ZrCaSi2O7 (C2) by PBEsol -> unit cell volume 272.4 Å³, number of formula units Z 2, volume per atom 12.38 Å³
clinopyroxene CrLiGe2O6 (P2_1/c) by r2SCAN0 -> unit cell volume (40 atoms) 426.4 Å³, volume per atom 10.66 Å³
Fe3Mn3HfSi4Ge2 (P1) by PET-OMat-S (machine-learned potential) (remark: not the ground state) -> unit cell volume (Z = 1) 168.4 Å³
Mn3Cu2Te4 (Pbcn) by r²SCAN -> unit cell volume 829.8 Å³, number of atoms in the cell 36
WHfSi2C4 (P3m1) by AM05 -> unit cell volume (Z = 1) 96.96 Å³
HfTi2NbN4 (C2/m) by PBEsol -> unit cell volume 162.6 Å³, number of atoms in the cell 16
BaPbSrCaTe4 (P2/m) by TPSS -> unit cell volume 301.1 Å³, number of formula units Z 1
TlRu2Ge2 (I4/mmm) by r²SCAN -> unit cell volume (Z = 2) 178.6 Å³
VZrGe (I4/mmm) by PBEsol -> unit cell volume 197.5 Å³, number of formula units Z 4
Rh2Co5 (R-3m) by SevenNet-l3i5 (machine-learned potential) -> unit cell volume (hexagonal axes, 21 atoms) 249.3 Å³, volume per atom 11.87 Å³
SiNH (Iba2) by r²SCAN -> unit cell volume 309.4 Å³, number of atoms in the cell 24
Sn5C7Si4 (P3m1) by LDA -> unit cell volume (16 atoms) 227.8 Å³, volume per atom 14.24 Å³
SrPt2Hg3 (P6/mmm) by HSE06 -> unit cell volume 136.0 Å³, number of atoms in the cell 6
B2 YAu (Pm-3m) by MACE-MPA-0 (a learned potential that was trained on PBE), at its own relaxed structure and not DFT's -> unit cell volume 46.98 Å³, number of atoms in the cell 2
NaOH (Ama2) by r2SCAN+D3 -> unit cell volume (12 atoms) 110.2 Å³, volume per atom 9.180 Å³
AlIn5Sb6 (Cm) by BLYP -> unit cell volume (24 atoms) 914.7 Å³